First-principles data

According to r2SCAN+U and HSE06, NiU3O10 (space group P-1) has a frequency of the highest polar LO mode of 925 cm⁻¹. At the r2SCAN meta-GGA level, ScSnO2F (space group P4mm) shows a frequency of the highest polar LO mode of 653 cm⁻¹. At the r2SCAN+U and HSE06 level, YTiF6 (space group Immm) (remark: has imaginary modes) shows a frequency of the highest polar LO mode of 655 cm⁻¹. According to r2SCAN meta-GGA, GaAsO3 (space group Cm) has a frequency of the highest polar LO mode of 775 cm⁻¹. At the r2SCAN and HSE06 level, Ba2CuSi2O7 (space group P-421m) shows a frequency of the highest polar LO mode of 1046 cm⁻¹. At the r2SCAN and r2SCAN+rVV10 level, Cs2Tb6N2Te7 (space group C2/m) shows a frequency of the highest polar LO mode of 591 cm⁻¹. According to r2SCAN meta-GGA, SrCaZn2F8 (space group I-4) has a frequency of the highest polar LO mode of 512 cm⁻¹. At the r2SCAN meta-GGA level, LiTl3Mo2O8 (space group P63mc) shows a frequency of the highest polar LO mode of 979 cm⁻¹. According to r2SCAN meta-GGA, MgP2O6 (space group C2/c) has a frequency of the highest polar LO mode of 1353 cm⁻¹. At the r2SCAN meta-GGA level, BaGeOF4 (space group Pbcm) shows a frequency of the highest polar LO mode of 852 cm⁻¹. According to r2SCAN+U, LaCoSeO6 (space group P312) has a frequency of the highest polar LO mode of 743 cm⁻¹. At the r2SCAN and r2SCAN+rVV10 level, K5CuAs2 (space group P63/mmc) (remark: has imaginary modes) shows a frequency of the highest polar LO mode of 287 cm⁻¹. According to r2SCAN and HSE06, Ag3ZnF6 (space group P21/c) has a frequency of the highest polar LO mode of 476 cm⁻¹. According to r2SCAN+U and HSE06, MgSc2MoO6 (space group P1) has a frequency of the highest polar LO mode of 758 cm⁻¹. According to r2SCAN and r2SCAN+rVV10, CuScTe2 (space group C2/m) has a frequency of the highest polar LO mode of 253 cm⁻¹. According to r2SCAN meta-GGA, Nd2WO6 (neodymium oxytungstate) (space group P212121) has a frequency of the highest polar LO mode of 834 cm⁻¹.